{"formula": "AgSnCl3", "sg": "P1", "xc": "PBEsol", "unit cell volume [Å³]": 151.1, "number of formula units Z": 1, "volume per atom [Å³]": 30.23}
{"formula": "zircon-type ScVO4", "sg": "I41/amd", "xc": "r²SCAN", "unit cell volume (Z = 4) [Å³]": 281.3}
{"formula": "In2AgNi", "sg": "Imm2, orthorhombic", "xc": "SevenNet-0 (machine-learned potential)", "unit cell volume [Å³]": 154.5, "number of atoms in the cell": 8}
{"formula": "ZnHfAs2", "sg": "I-42d, tetragonal", "xc": "HSE06", "unit cell volume (16 atoms) [Å³]": 409.9, "volume per atom [Å³]": 25.62}
{"formula": "InFeRuTa", "sg": "F-43m, cubic", "xc": "LAK", "unit cell volume [Å³]": 251.8, "number of atoms in the cell": 16}
{"formula": "TcCd8Hg3Te8Se4", "sg": "Cm, monoclinic", "xc": "r2SCAN+rVV10", "unit cell volume (48 atoms) [Å³]": 1558}
{"formula": "Ba3Nb2O7", "sg": "I4/mmm", "xc": "r2SCAN+rVV10", "unit cell volume [Å³]": 359.3, "number of formula units Z": 2}
{"formula": "Ge", "xc": "revPBE", "unit cell volume [Å³]": 194.7, "number of atoms in the cell": 8}